Formula  Space group  System  Functional  Remark  Result  experiment
SrHfSb2  R-3m  -  PBEsol  -  density of states within about 0.2 eV of the Fermi energy 0.227 states/eV per atom; mean carrier speed at the Fermi energy 6.193 10⁵ m/s  -
intermetallic LaAg₃Zn₂  #191  -  vdW-DF-cx  -  density of states within about 0.2 eV of the Fermi energy 0.566 states/eV per atom  -
intermetallic NbCo₅PtAl  #38  -  PBEsol  -  density of states within about 0.2 eV of the Fermi energy 1.211 states/eV per atom; DOS spin polarization near E_F -52.54 %; maximum local spin moment 1.101 μB; MAE (positive for easy axis) 0.131 meV atom⁻¹; magneto-crystalline anisotropy energy (MAE) per volume (positive values favour an easy axis) 1.747 MJ/m³; local orbital moment on the most magnetic species 0.047 μB  -
barium indium oxide (Ba₃InO)  #221  -  PBEsol  -  density of states within about 0.2 eV of the Fermi energy 0.924 states/eV per atom; shear modulus (VRH average) 17.54 GPa; VRH Young's modulus 45.36 GPa; elastic modulus C11 57.36 GPa; elastic modulus C12 26.06 GPa; elastic modulus C44 18.93 GPa  -
intermetallic Sc₅Ag₄Cd  #123  -  r2SCAN+SOC  doubtful: the average over energy may be far from the value at the Fermi level itself, and can even change the other way  density of states within about 0.2 eV of the Fermi energy 0.757 states/eV per atom  -
intermetallic Sr₂IrRhZn₄  #38  strained +1.12% in shear between [001] and [100]  HSE06  -  density of states within about 0.2 eV of the Fermi energy 0.430 states/eV per atom; ΔE vs. the undeformed cell 0.122 meV atom⁻¹; tangential stress 0.167 GPa  -
intermetallic ScNbMoGa  #99  +1% biaxial strain in (110), no Poisson relaxation  HSE06  -  density of states within about 0.2 eV of the Fermi energy 0.505 states/eV per atom; mean carrier speed at the Fermi energy 4.178 10⁵ m/s; ΔE vs. the undeformed cell 2.817 meV atom⁻¹; average in-plane stress (σ_xx + σ_yy)/2 (tensile > 0) 2.559 GPa  -
Sc₂AlB₂N₅  #160  under 1.5 GPa  PBEsol  -  density of states within about 0.2 eV of the Fermi energy 0.410 states/eV per atom  -
intermetallic Y₄Rh₃Pd  #123  -  r2SCAN  -  density of states within about 0.2 eV of the Fermi energy 0.514 states/eV per atom  -
corundum-type V2O3  R-3c  -  OFR2  -  density of states within about 0.2 eV of the Fermi energy 0.659 states/eV per atom; DOS spin polarization near E_F 98.48 %; maximum local spin moment 1.870 μB  ordered moment = 1.2 μB (for V)
tungsten silicide (WSi)  #198  same cell size and shape as CrSi  vdW-DF3-opt2  -  density of states within about 0.2 eV of the Fermi energy 0.487 states/eV per atom  -
titanium niobium molybdenum nitride (Ti₂NbMoN₂)  #44  same cell size and shape as Ti₂VMoN₂  r2SCAN+D3(BJ)+SOC  -  density of states within about 0.2 eV of the Fermi energy 0.452 states/eV per atom  -
intermetallic TiW₂  #227  -  PBEsol  -  density of states within about 0.2 eV of the Fermi energy 0.475 states/eV per atom; free-carrier plasma energy averaged over all directions 4.632 eV; orientationally averaged ρλ figure of merit 15.08 10⁻¹⁶ Ω m²  -
niobium molybdenum silicide (NbMo₂Si₆)  #21  biaxially strained by -2% in the (001) plane  rMS-RPBEl  -  density of states within about 0.2 eV of the Fermi energy 0.291 states/eV per atom  -
intermetallic W₆PtAl  #200  same cell size and shape as Nb₆PtAl  HSE06  -  density of states within about 0.2 eV of the Fermi energy 0.282 states/eV per atom  -
hafnium titanium gold antimonide (Hf₂Ti₄AuSb)  #6  -  AM05  -  density of states within about 0.2 eV of the Fermi energy 0.788 states/eV per atom  -